DFT results

Formula	Symmetry	Method	Conduction-band effective mass [m₀]
monoclinic AgBSSe	Cc, monoclinic	vdW-DF3-opt1	0.58
half-Heusler NiSbTm	-	r2SCAN	0.64